{"formula": "Sc₄N₂S₃", "sg": "C2/m", "case": "T = 300 K", "xc": "r²SCAN", "lattice thermal conductivity (κl) along [100] [W/m-K]": 7.6, "b-direction phonon thermal conductivity kph [W/m-K]": 13, "c-axis lattice thermal conductivity [W/m-K]": 7.8}
{"formula": "C₁₇H₁₂N₂O", "sg": "P1̄", "xc": "r2SCAN + spin-orbit coupling", "spin-orbit-induced spin splitting in the valence band [meV]": 0.00, "valence-band linear Rashba/Dresselhaus spin-splitting coefficient [eV Å]": 0.00, "conduction band spin-splitting energy [meV]": 0.00, "conduction-band spin-splitting constant α [eV Å]": 0.00}
{"formula": "YNi₂Al₂", "sg": "I4/mmm", "xc": "r²SCAN", "real part of the relative permittivity at 633 nm": -6.6, "ε″(633 nm)": 11}
{"formula": "Mg₂AsN₃", "sg": "Cmc2₁", "xc": "r²SCAN", "remark": "without LO-TO splitting", "highest Γ-point phonon frequency [1/cm]": 838}
{"formula": "Ba2CuO2Cl", "sg": "R-3m", "case": "at 300 K", "xc": "r²SCAN", "frequency at 50% cumulative lattice thermal conductivity [1/cm]": 51, "frequency at 90% cumulative lattice thermal conductivity [1/cm]": 98}
{"formula": "Cu2ZnGeTe4", "sg": "I-42m", "xc": "r2SCAN0", "calculated band gap [eV]": 1.09}
{"formula": "SrMgGe2O6", "sg": "C2/c", "case": "at 600 K", "xc": "r²SCAN", "frequency at 50% cumulative lattice thermal conductivity [1/cm]": 61, "frequency at 90% cumulative lattice thermal conductivity [1/cm]": 251}
{"formula": "Ba₆NiAg₂", "sg": "P2₁/c", "xc": "r²SCAN", "first-neighbor distance r(Ba–Ni) [Å]": 3.01, "first-neighbor distance r(Ba–Ag) [Å]": 3.42}
{"formula": "Nb₉Ni₄Ge", "sg": "I4/mcm", "xc": "r²SCAN", "imaginary part of the interband dielectric function at 3 eV": 19, "imaginary part of the interband dielectric function at 5 eV": 12}
{"formula": "Ag2CdO4", "sg": "I41/a", "case": "Ag on Cd's site", "xc": "r2SCAN with HSE06 band edges", "(-1/0) defect level above the top of the valence band [eV]": 1.83, "(-1/0) defect level below the bottom of the conduction band [eV]": 0.32}
{"formula": "Pu₂BrF₄", "sg": "R3̄m", "xc": "r2SCAN+U", "CIELAB lightness": 40, "CIELAB red-green coordinate a*": 1, "CIELAB yellow-blue coordinate b*": -3, "CIELAB chroma C*": 3}
{"formula": "Y₂Co₂Zn", "sg": "Immm", "xc": "r²SCAN", "mean atomic volume [Å3/atom]": 18.6}